At the r2SCAN, harmonic level, Ti4GaN2 in P63/mmc, hexagonal shows a first phonon band gap edge ratio from r2SCAN (upper/lower, 1 when there is no gap) of 1.39, a zero-point energy E_ZP from r2SCAN phonons of 60.7 meV atom⁻¹ and a r2SCAN vibrational entropy at 298 K of 138.6 J/(mol K).